| Formula | Space group | Case | measured | Theory | Result |
|---|---|---|---|---|---|
| Sc6Ni3P4S2 | Cmcm | - | - | r2SCAN, harmonic | r2SCAN ratio of the top to the bottom of the first phonon gap (1 if gapless) 1.05; zero-point energy (r2SCAN) 43.5 meV atom⁻¹; S_vib(298 K, r2SCAN) 384 J/(mol K) |
| BeGeN2 | Pna21 | - | - | r2SCAN, harmonic | r2SCAN ratio of the top to the bottom of the first phonon gap (1 if gapless) 1.24; zero-point energy (r2SCAN) 101.4 meV atom⁻¹; S_vib(298 K, r2SCAN) 40.8 J/(mol K) |
| Ni3Ge2 | P-6m2 | - | - | r2SCAN, harmonic | r2SCAN ratio of the top to the bottom of the first phonon gap (1 if gapless) 1; zero-point energy (r2SCAN) 32.9 meV atom⁻¹; S_vib(298 K, r2SCAN) 164.5 J/(mol K) |
| ScSbSe3 | R3m | - | - | r2SCAN+rVV10, harmonic | r2SCAN ratio of the top to the bottom of the first phonon gap (1 if gapless) 1; zero-point energy (r2SCAN) 25.8 meV atom⁻¹; S_vib(298 K, r2SCAN) 191.0 J/(mol K) |
| YScSi2O7 | P2/c | - | - | r2SCAN, harmonic | r2SCAN ratio of the top to the bottom of the first phonon gap (1 if gapless) 1.03; zero-point energy (r2SCAN) 86.2 meV atom⁻¹; S_vib(298 K, r2SCAN) 173 J/(mol K) |
| SrTiTeO6 | P-31c | - | - | r2SCAN, harmonic | r2SCAN ratio of the top to the bottom of the first phonon gap (1 if gapless) 1.1; zero-point energy (r2SCAN) 70.6 meV atom⁻¹; S_vib(298 K, r2SCAN) 171.9 J/(mol K) |
| Ti3NbN4 | Pm-3m | at: R | - | r2SCAN, harmonic | r2SCAN ratio of the top to the bottom of the first phonon gap (1 if gapless) 1.76; zero-point energy (r2SCAN) 67.5 meV atom⁻¹; S_vib(298 K, r2SCAN) 143.2 J/(mol K); ω_min(R) (r²SCAN, negative if imaginary) 148 cm^-1 |
| Hf6CoSb2 | P-62m | element: Co | - | r2SCAN, harmonic | r2SCAN ratio of the top to the bottom of the first phonon gap (1 if gapless) 1; zero-point energy (r2SCAN) 24.0 meV atom⁻¹; S_vib(298 K, r2SCAN) 350.1 J/(mol K); r2SCAN Co-projected mean phonon frequency ⟨ω⟩ 174 cm^-1; ⟨F⟩_Co (r²SCAN) 112 N/m; RMS displacement of Co along one axis at 0 K (r2SCAN) 0.0433 Å |
| Li13Cr3Mn2Si10HF10 | P4/mmm | - | - | r2SCAN, harmonic | r2SCAN ratio of the top to the bottom of the first phonon gap (1 if gapless) 1.01; zero-point energy (r2SCAN) 60.9 meV atom⁻¹; S_vib(298 K, r2SCAN) 725 J/(mol K); CV per unit volume at 298 K (r²SCAN, harmonic) 3.35 MJ/(m³·K) |
| TaNi2Se2 | Pnma | - | - | r2SCAN+rVV10, harmonic | r2SCAN ratio of the top to the bottom of the first phonon gap (1 if gapless) 1.04; zero-point energy (r2SCAN) 31.9 meV atom⁻¹; S_vib(298 K, r2SCAN) 164.5 J/(mol K) |
| KGa3 | I-4m2 | element: K | - | r2SCAN, harmonic | r2SCAN ratio of the top to the bottom of the first phonon gap (1 if gapless) 1.11; zero-point energy (r2SCAN) 24.1 meV atom⁻¹; S_vib(298 K, r2SCAN) 159.6 J/(mol K); r2SCAN K-projected mean phonon frequency ⟨ω⟩ 98 cm^-1; ⟨F⟩_K (r²SCAN) 24 N/m |
| ScZrN2 | P4/mmm | - | - | r2SCAN, harmonic | r2SCAN ratio of the top to the bottom of the first phonon gap (1 if gapless) 1.13; zero-point energy (r2SCAN) 67.7 meV atom⁻¹; S_vib(298 K, r2SCAN) 65.6 J/(mol K) |
| Y4O4S3 | Amm2 | - | - | r2SCAN, harmonic | r2SCAN ratio of the top to the bottom of the first phonon gap (1 if gapless) 1.06; zero-point energy (r2SCAN) 52.8 meV atom⁻¹; S_vib(298 K, r2SCAN) 254 J/(mol K) |
| Tl2NiAs4Se8 | P-1 | - | - | r2SCAN+rVV10, harmonic | r2SCAN ratio of the top to the bottom of the first phonon gap (1 if gapless) 1.14; zero-point energy (r2SCAN) 24.3 meV atom⁻¹; S_vib(298 K, r2SCAN) 652 J/(mol K) |
| MgIn2N2 | R-3m | - | - | r2SCAN, harmonic | r2SCAN ratio of the top to the bottom of the first phonon gap (1 if gapless) 1; zero-point energy (r2SCAN) 53.4 meV atom⁻¹; S_vib(298 K, r2SCAN) 118.0 J/(mol K) |
| Na2AlRhO4 | C2/m | - | - | r2SCAN, harmonic | r2SCAN ratio of the top to the bottom of the first phonon gap (1 if gapless) 1; zero-point energy (r2SCAN) 71.0 meV atom⁻¹; S_vib(298 K, r2SCAN) 126.4 J/(mol K) |
| ordered Hf0.875Ti0.125C2N4 | C2 | - | - | r2SCAN, harmonic | r2SCAN ratio of the top to the bottom of the first phonon gap (1 if gapless) 1.02; zero-point energy (r2SCAN) 112.9 meV atom⁻¹; S_vib(298 K, r2SCAN) 126.7 J/(mol K) |
| Y2Zr2O7 | Fd-3m | - | - | r2SCAN, harmonic | r2SCAN ratio of the top to the bottom of the first phonon gap (1 if gapless) 1.05; zero-point energy (r2SCAN) 60.6 meV atom⁻¹; S_vib(298 K, r2SCAN) 241 J/(mol K) |
| SrHfO3 | Pnma | - | standard entropy = 113 J/(mol K) (298 K) | r2SCAN, harmonic | r2SCAN ratio of the top to the bottom of the first phonon gap (1 if gapless) 1.12; zero-point energy (r2SCAN) 55.5 meV atom⁻¹; S_vib(298 K, r2SCAN) 119.5 J/(mol K); CV per unit volume at 298 K (r²SCAN, harmonic) 2.485 MJ/(m³·K) |
| Ca3CdTe4 | P-43m | - | - | r2SCAN+rVV10, harmonic | r2SCAN ratio of the top to the bottom of the first phonon gap (1 if gapless) 1.05; zero-point energy (r2SCAN) 21.5 meV atom⁻¹; S_vib(298 K, r2SCAN) 368.0 J/(mol K) |
| ScHfN2 | R-3m | - | - | r2SCAN, harmonic | r2SCAN ratio of the top to the bottom of the first phonon gap (1 if gapless) 1.33; zero-point energy (r2SCAN) 66.3 meV atom⁻¹; S_vib(298 K, r2SCAN) 72.0 J/(mol K) |
| ordered Hg0.5Zn0.5Te0.5Se0.5 | R3m | element: Hg | - | r2SCAN+rVV10, harmonic | r2SCAN ratio of the top to the bottom of the first phonon gap (1 if gapless) 1.07; zero-point energy (r2SCAN) 21.6 meV atom⁻¹; S_vib(298 K, r2SCAN) 91.0 J/(mol K); r2SCAN Hg-projected mean phonon frequency ⟨ω⟩ 59 cm^-1; ⟨F⟩_Hg (r²SCAN) 67 N/m; RMS displacement of Hg along one axis at 0 K (r2SCAN) 0.0482 Å |
| Dy2Mn2BeB7 | Pmc21 | - | - | r2SCAN, harmonic | r2SCAN ratio of the top to the bottom of the first phonon gap (1 if gapless) 1.05; zero-point energy (r2SCAN) 86.4 meV atom⁻¹; S_vib(298 K, r2SCAN) 168 J/(mol K) |
| Ti3Cu4Sn4 | I-42m | - | - | r2SCAN, harmonic | r2SCAN ratio of the top to the bottom of the first phonon gap (1 if gapless) 1.14; zero-point energy (r2SCAN) 32.3 meV atom⁻¹; S_vib(298 K, r2SCAN) 355 J/(mol K) |
| ordered In0.5Ga0.5AlO3 | C2/c | - | - | r2SCAN, harmonic | r2SCAN ratio of the top to the bottom of the first phonon gap (1 if gapless) 1.04; zero-point energy (r2SCAN) 79.2 meV atom⁻¹; S_vib(298 K, r2SCAN) 81.5 J/(mol K) |
| TiGeO4 | Cmmm | - | - | r2SCAN, harmonic | r2SCAN ratio of the top to the bottom of the first phonon gap (1 if gapless) 1; zero-point energy (r2SCAN) 77.6 meV atom⁻¹; S_vib(298 K, r2SCAN) 88.8 J/(mol K) |
| DyThNi4 | Pmmm | - | - | r2SCAN, harmonic | r2SCAN ratio of the top to the bottom of the first phonon gap (1 if gapless) 1; zero-point energy (r2SCAN) 23.9 meV atom⁻¹; S_vib(298 K, r2SCAN) 244.2 J/(mol K) |
| Ca3BN3 | P4/mmm | - | - | r2SCAN, harmonic | r2SCAN ratio of the top to the bottom of the first phonon gap (1 if gapless) 1.02; zero-point energy (r2SCAN) 74.3 meV atom⁻¹; S_vib(298 K, r2SCAN) 135.1 J/(mol K) |
| K2As2P | Fmmm | - | - | r2SCAN+rVV10, harmonic | r2SCAN ratio of the top to the bottom of the first phonon gap (1 if gapless) 1.16; zero-point energy (r2SCAN) 27.4 meV atom⁻¹; S_vib(298 K, r2SCAN) 196.0 J/(mol K) |
| HoNiBi | F-43m | element: Ni | - | r2SCAN, harmonic | r2SCAN ratio of the top to the bottom of the first phonon gap (1 if gapless) 1; zero-point energy (r2SCAN) 22.9 meV atom⁻¹; S_vib(298 K, r2SCAN) 119.7 J/(mol K); r2SCAN Ni-projected mean phonon frequency ⟨ω⟩ 156 cm^-1; ⟨F⟩_Ni (r²SCAN) 86 N/m; RMS displacement of Ni along one axis at 0 K (r2SCAN) 0.0444 Å |
| SrAg9Ga2 | I41/amd | - | - | r2SCAN, harmonic | r2SCAN ratio of the top to the bottom of the first phonon gap (1 if gapless) 1; zero-point energy (r2SCAN) 18.7 meV atom⁻¹; S_vib(298 K, r2SCAN) 547 J/(mol K) |
| cubic spinel Ge3N4 | - | - | Ge3N4 (phase not stated): standard entropy = 155 J/(mol K) | r2SCAN, harmonic | r2SCAN ratio of the top to the bottom of the first phonon gap (1 if gapless) 1.01; zero-point energy (r2SCAN) 86.2 meV atom⁻¹; S_vib(298 K, r2SCAN) 93.1 J/(mol K) |